Computed values

Formula  Space group  Case  Method  Result  experimental value
B1 zirconium carbide  -  +1.12% [110]/[001] shear strain  GGA-PBEsol  ⟨dNN⟩ 2.334 angstrom; minimum first-shell distance around Zr 2.334 angstrom; longest Zr bond length in the first coordination shell 2.335 angstrom  -
orthorhombic SeIBr  Pna21  -  HSE  calculated lowest direct bandgap 1.84 eV  -
LaMg2Ag2  I4/mmm  -  r²SCAN  calculated E_gap 0.0 eV  -
trigonal NaLiZnS2  P3m1  -  r²SCAN  D_calc 2.91 g cm⁻³; formation energy ΔEcp relative to the most competing phases -14 meV atom⁻¹; cohesive energy Ec 3.26 eV/atom  NaLiZnS2 (P-3m1): density = 2.885 g/cm³ (calculated from X-ray cell)